Measured properties

Task: give the experimental result for BaC2 (C11 type, I4/mmm, 6 atoms per cell).
Answer: unit cell volume 136.7 Å³, or 22.78 Å³ per atom

Q: What unit cell volume has been measured for AgAlTe2 (chalcopyrite, I-42d, 16 atoms per cell, 298 K)?
A: 469.9 Å³, or 29.37 Å³ per atom.